DFT results

When delafossite PdCoO2 (R-3m) is calculated with PBEsol, the unit-cell volume (hexagonal axes) is 120.9 Å³, the number of atoms in the cell is 12 and the volume per atom is 10.07 Å³. When Nb2WC3 (P-62m) is calculated with r2SCAN, the volume of the conventional unit cell (Z = 1) is 67.08 Å³ and the volume per atom is 11.18 Å³. We ran r²SCAN+D3(BJ) on Mg2In2S3Te2 (P-3m1) and found that its volume of the unit cell is 234.0 Å³ and its number of atoms in the cell is 9. When SnHg2ZnTe4 (R3m) is calculated with PBEsol, the volume of the conventional unit cell (hexagonal axes, 24 atoms) is 841.5 Å³. We ran r²SCAN+rVV10 on Rb3CeTb2S6 (C2/m) and found that its cell volume V (24 atoms) is 671.0 Å³. We ran r²SCAN+rVV10 on Ni5AlS2 (I4/mmm) and found that its volume of the conventional unit cell is 213.5 Å³ and its number of atoms in the cell is 16. When Sc2ZnSi2 (P4/mbm) is calculated with r2SCAN, the unit cell volume (10 atoms) is 171.8 Å³. We ran r2SCAN on Rh5IrSe8 (P2) and found that its unit cell volume is 783.3 Å³ and its number of formula units Z is 3.